According to PET-OMAD-S (machine-learned potential), HgSnNAs (#156) has a unit cell volume of 88.45 Å³, a number of atoms in the cell of 4 and a volume per atom of 22.11 Å³.
According to DFT-r2SCAN, TlZnBe3F9 (#188) has a unit cell volume of 372.7 Å³ and a number of atoms in the cell of 28.
At the r2SCAN+rVV10 level, scandium sesquiselenide (Sc2Se3) (#70) shows a unit cell volume (Z = 16) of 1908 Å³.
According to DFT-r2SCAN, BaMgSn2Se6 (#12) has a unit cell volume of 620.0 Å³ and a number of atoms in the cell of 20.
According to DFT-PBE, La2NiLiSb4 (#115) has a unit cell volume of 201.0 Å³ and a number of formula units Z of 1.
At the DFT-PBEsol level, In2AlGaP2As2 (#42) shows a unit cell volume of 766.9 Å³ and a number of formula units Z of 4.
According to DFT-PBEsol, Ba2TaNbO6 (#123) has a unit cell volume of 135.2 Å³, a number of atoms in the cell of 10 and a volume per atom of 13.52 Å³.
According to DFT-r2SCAN, KCdCO3H (P-6m2) has a unit cell volume (7 atoms) of 93.58 Å³.